DFT results

We ran rev-vdW-DF2 on Sr2MgPbS4 (P2/m) and found that its hole effective mass m_h* harmonically averaged over directions is 0.606 m_e.
When ScRh2In (P4/mmm) is calculated with DFT (r2SCAN), the electric field gradient (EFG) V_zz at indium nuclei is 3.82 ×10²¹ V/m², the In-site field-gradient asymmetry parameter is 0.00, the In quadrupolar coupling constant C_Q (absolute value) is 71.3 MHz and the highest NQR transition frequency for In is 11.9 MHz.
We ran DFT (r2SCAN) on Mg2Mn3O7 (P-1) and found that its shear modulus is 60 GPa and its Young's modulus E is 158 GPa.
We ran DFT (r2SCAN) on BaPd3Sb (Imma) and found that its ratio of absorption cross-section to particle volume for a small sphere suspended in water at wavelengths of 400 to 700 nm is 19 μm²/μm³ and its ratio of absorption cross-section to particle volume for a small sphere suspended in water at wavelengths of 700 to 1350 nm is 6.8 μm²/μm³.
We ran TM on TaNbWMo (P4mm) (remark: doubtful: it includes the strain energy of another functional's geometry) and found that its heat of formation is -0.11 eV atom⁻¹.
We ran DD-r2SCANH with spin-orbit coupling on Mg3CdO4 (Cmmm) and found that its calculated bandgap energy is 5.49 eV.
When LiGaUBr6 (P-31c) is calculated with r2SCAN+U, the magnitude of the spin contribution to the uranium magnetic moment in the presence of SOC is 1.83 μB and the net spin moment with SOC is 1.90 μB per formula unit.
We ran DFT (r2SCAN) on AgCuHgPbSe4 (I-4) and found that its heat of formation is -0.25 eV atom⁻¹.